r2SCAN+rVV10 run on trigonal mercury bromide HgBr₂ (space group #156) finished: volume of the unit cell = 264.1 Å³, number of formula units Z = 3
WC run on omeiite (OsAs₂) (space group #58) finished: volume of the unit cell (6 atoms) = 103.3 Å³
PET-MAD-S 1.6 (machine-learned potential) run on tetragonal zinc tungsten oxide ZnWO₄ (space group #88) finished: volume of the unit cell = 269.8 Å³, number of formula units Z = 4, volume per atom = 11.24 Å³
revPBE+D3(BJ) run on Zn3CdF8 (space group Pm-3m) finished: volume of the unit cell = 139.5 Å³, number of formula units Z = 1
DFT-PBE run on RbY2H7 (space group Cmmm) finished: volume of the unit cell (20 atoms) = 329.4 Å³
vdW-DF-C09 run on CdTa2O6 (space group C2/m) finished: volume of the unit cell = 238.4 Å³, number of atoms in the cell = 18
DFT-r2SCAN run on tetragonal sodium ruthenium oxide Na₄RuO₄ (space group #87) finished: volume of the unit cell = 245.3 Å³, number of formula units Z = 2
DFT-r2SCAN run on orthorhombic ordered Sc₀.₅Ga₀.₅N (space group #33) finished: volume of the unit cell = 204.2 Å³, number of atoms in the cell = 16